First-principles data

- monoclinic Fe₃CoPtNi₅ (Pm, monoclinic): EAM (force field) conventional cell volume (10 atoms) 112.9 Å³
- tetragonal Sr₃HfTiO₇ (I4mm, tetragonal): r2SCAN meta-GGA conventional cell volume 332.2 Å³, number of formula units Z 2
- tetragonal Al₂S₂Se (I4₁md, tetragonal): DFT-LDA unit cell volume (Z = 4) 462.3 Å³
- tetragonal RbCuCoO₂ (P4̄2₁m, tetragonal): r²SCAN+U unit-cell volume 168.1 Å³, number of atoms in the cell 10
- wurtzite silicon carbide: EDIP (force field) volume of the conventional unit cell (Z = 2) 41.51 Å³, volume per atom 10.38 Å³
- CaPt2AlSn (P4/nmm): GGA-PBEsol cell volume V (Z = 2) 199.1 Å³, volume per atom 19.91 Å³
- PtPdSn4 (P4/mmm): PET-OMAD-S (machine-learned potential) cell volume 134.1 Å³, number of atoms in the cell 6
- tetragonal magnesium gallium selenide (P4̄2m, tetragonal): r2SCAN meta-GGA conventional cell volume 177.5 Å³, number of formula units Z 1, volume per atom 25.35 Å³